Within r2SCAN meta-GGA, orthorhombic K₂NaVO₄ (space group Ccc2) is found to have a volume of the conventional unit cell of 517.1 Å³ and a number of formula units Z of 4.
orthorhombic Au₈In₂Sn (space group Immm) was studied in r2SCAN meta-GGA, where its volume of the conventional unit cell (22 atoms) equals 430.1 Å³.
Within PET-OMat-S (machine-learned potential), NiSi (space group P4/mmm) is found to have a volume of the conventional unit cell (2 atoms) of 22.48 Å³.
Within r2SCAN meta-GGA, tetragonal GeP (space group I4mm) is found to have a volume of the conventional unit cell (4 atoms) of 71.53 Å³.
Within r2SCAN meta-GGA, trigonal Ti₃Nb₃CN₅ (space group P3m1) is found to have a volume of the conventional unit cell (Z = 1) of 122.9 Å³ and a volume per atom of 10.24 Å³.
Within r2SCAN meta-GGA, rhombohedral CaTc(BO₃)₂ (space group R3̄) is found to have a volume of the conventional unit cell (hexagonal axes, 30 atoms) of 321.9 Å³.
Within HSE06 hybrid DFT, Ca2CuSb (space group I4/mmm) is found to have a volume of the conventional unit cell (8 atoms) of 207.5 Å³ and a volume per atom of 25.94 Å³.
Within DFT-LDA, cubic TiTaNbRh (space group F4̄3m) is found to have a volume of the conventional unit cell of 246.2 Å³ and a number of formula units Z of 4.
Within r2SCAN meta-GGA, Pr5Ni19 (space group R-3m) is found to have a volume of the conventional unit cell (hexagonal axes) of 1038 Å³ and a number of formula units Z of 3.
TiPdAl5 (space group P4/mmm) was studied in r2SCAN meta-GGA, where its volume of the conventional unit cell equals 113.7 Å³ and its number of atoms in the cell equals 7.
Within DFT-LDA, cubic Cu₃Ge (space group Pm3̄m) is found to have a volume of the conventional unit cell (Z = 1) of 47.65 Å³.
Within r2SCAN meta-GGA, tetragonal TiV₄W₃ (space group P4̄m2) is found to have a volume of the conventional unit cell (8 atoms) of 118.2 Å³.
monoclinic Mg₂NiBr₆ (space group C2/m) was studied in r²SCAN+D3(BJ), where its volume of the conventional unit cell (18 atoms) equals 459.3 Å³.
cubic Cr₂₃C₆ (space group Fm3̄m) was studied in DFT (PBEsol), where its volume of the conventional unit cell (Z = 4) equals 1136 Å³ and its volume per atom equals 9.790 Å³.
hexagonal Hf₃Zr₃CoSb₂ (space group P6̄2m) was studied in DFT (PBEsol), where its volume of the conventional unit cell equals 182.3 Å³ and its number of formula units Z equals 1.
Within r²SCAN+D3(BJ)-ATM, cubic BeO₂ (space group Pa3̄) is found to have a volume of the conventional unit cell of 77.68 Å³, a number of atoms in the cell of 12 and a volume per atom of 6.473 Å³.
Within DFT (PBEsol), tetragonal MgPtCu₂ (space group P4/mmm) is found to have a volume of the conventional unit cell of 53.56 Å³ and a number of formula units Z of 1.
Within WC, monoclinic MgZn₂Se₃ (space group Cm) is found to have a volume of the conventional unit cell of 580.6 Å³ and a number of atoms in the cell of 24.
orthorhombic Mn₂PtPd₂Ni₃ (space group Pmm2) was studied in DFT (PBEsol), where its volume of the conventional unit cell (8 atoms) equals 101.0 Å³ and its volume per atom equals 12.63 Å³.
Within SevenNet-l3i5 (machine-learned potential), tetragonal Mo₂CuNiAl₈ (space group P4/mmm) is found to have a volume of the conventional unit cell of 210.1 Å³, a number of formula units Z of 1 and a volume per atom of 17.51 Å³.
orthorhombic TiCrSn₂O₈ (space group Immm) was studied in PET-OMat-S (machine-learned potential), where its volume of the conventional unit cell (Z = 2) equals 274.8 Å³.
Within PET-OMat-S (machine-learned potential), Ag2Cu3NiSn2 (space group Pm) is found to have a volume of the conventional unit cell of 126.7 Å³ and a number of formula units Z of 1.
Within r2SCAN meta-GGA, β-BiFeO₃ (space group Pnma) is found to have a volume of the conventional unit cell (Z = 4) of 239.0 Å³.
Within rSCAN, cubic Zn₄Se₃S (space group P4̄3m) is found to have a volume of the conventional unit cell (8 atoms) of 173.9 Å³.
Within PET-OMat-S (machine-learned potential), K2Ta2Se3S (space group P3m1) is found to have a volume of the conventional unit cell of 178.4 Å³ and a number of atoms in the cell of 8.
monoclinic BaCu₂O₄ (space group C2/m) was studied in r2SCAN meta-GGA, where its volume of the conventional unit cell equals 659.8 Å³ and its number of atoms in the cell equals 42.
B2 CsAu was studied in PBE+D3, where its volume of the conventional unit cell (2 atoms) equals 76.22 Å³ and its volume per atom equals 38.11 Å³.
CdGePBi (space group I212121) was studied in DFT (PBEsol), where its volume of the conventional unit cell equals 437.9 Å³ and its number of atoms in the cell equals 16.
LiAg2NbSe2S2 (space group P2) was studied in vdW-DF3-opt1, where its volume of the conventional unit cell equals 215.6 Å³, its number of formula units Z equals 1 and its volume per atom equals 26.95 Å³.
Within CHGNet 0.3.0 (machine-learned potential), cubic CaPb₃ (space group Pm3̄m) is found to have a volume of the conventional unit cell of 123.6 Å³, a number of formula units Z of 1 and a volume per atom of 30.89 Å³.
Within r2SCAN meta-GGA, C15 HoRh₂ is found to have a volume of the conventional unit cell (24 atoms) of 415.2 Å³ and a volume per atom of 17.30 Å³.
Within r²SCAN+D3(BJ), monoclinic InBr₃ (space group C2/m) is found to have a volume of the conventional unit cell (Z = 4) of 501.1 Å³ and a volume per atom of 31.32 Å³.